| Compound | Space group | System | Functional | Result | observed |
|---|---|---|---|---|---|
| ScZrP2 | R-3m | - | r2SCAN | mass density 4.43 g cm⁻³; signed distance to the hull of all other phases (positive above) 7 meV atom⁻¹; cohesive energy 5.75 eV/atom; total DOS at the Fermi energy 0.38 per eV per atom | - |
| PdPo7O16 | C2 | - | r2SCAN | mass density 9.03 g cm⁻³; signed distance to the hull of all other phases (positive above) 25 meV atom⁻¹; cohesive energy 3.68 eV/atom | - |
| Mg2Zn2Cd2S4TeSe | Cm | 2 + 2 superlattice | r2SCAN | mass density 4.168 g cm⁻³; mean nearest-neighbour distance 2.452 angstrom; cell parameter a 21.33 angstrom; lattice parameter b 4.103 angstrom; c lattice constant 14.26 angstrom; angle β between the conventional lattice vectors a and c 109.3 deg | - |
| Rb2ThIrO6 | P6_3mc | - | r2SCAN | mass density 6.61 g cm⁻³; signed distance to the hull of all other phases (positive above) 96 meV atom⁻¹; cohesive energy 5.20 eV/atom | - |
| Ir4CuPd5 | P2/m | - | r2SCAN | mass density 15.84 g cm⁻³; mean nearest-neighbour distance 2.683 angstrom; cell parameter a 4.723 angstrom; lattice parameter b 2.737 angstrom; c lattice constant 11.17 angstrom; angle β between the conventional lattice vectors a and c 97.94 deg | - |
| LaPtI | P-3m1 | treated as non-magnetic | r2SCAN | mass density 7.55 g cm⁻³; cohesive energy 5.11 eV/atom | - |
| HgIn2Se2 | P-6m2 | - | r2SCAN | mass density 6.04 g cm⁻³; signed distance to the hull of all other phases (positive above) 38 meV atom⁻¹; cohesive energy 2.57 eV/atom | - |
| lead sesquioxide (Pb2O3) | P2/m | - | r2SCAN | mass density 9.12 g cm⁻³; cohesive energy 3.92 eV/atom | Pb2O3 (monoclinic, P21/c): density = 10.05 g/cm³ |